First-principles data

r2SCAN+rVV10 run on BaZnBi₂ [P4/nmm, No. 129] finished: unit-cell volume (8 atoms) = 253.2 Å³